Calculated properties

Ca3Al2Si3O12 (Ia-3d), Al on Si's site, in the growth that favours it most; r²SCAN with HSE06 band edges (remark: further charges may be stable); charge-state 0 formation energy (E_F at the VB maximum) 1.18 eV; charge-state -1 formation energy (E_F at the VB maximum) 2.92 eV
rutile HfO2 (P42/mnm), F on O's site, in the growth that favours it most; r²SCAN with HSE06 band edges; charge-state +1 formation energy (E_F at the VB maximum) -4.13 eV; charge-state -1 formation energy (E_F at the VB maximum) 6.37 eV
ZnBeSi2N4 (I-4), O on N's site, in the growth that favours it most; r²SCAN with HSE06 band edges (remark: further charges may be stable); charge-state +1 formation energy (E_F at the VB maximum) -1.78 eV; charge-state -1 formation energy (E_F at the VB maximum) 7.62 eV
In3AsSe3 (Cm), Sb on Se's site, site 2a at 0.68 0 0.53, in the growth that favours it most; r²SCAN+rVV10 with HSE06 band edges (remark: further charges may be stable); charge-state +1 formation energy (E_F at the VB maximum) 1.57 eV; charge-state 0 formation energy (E_F at the VB maximum) 0.89 eV; charge-state -1 formation energy (E_F at the VB maximum) 1.37 eV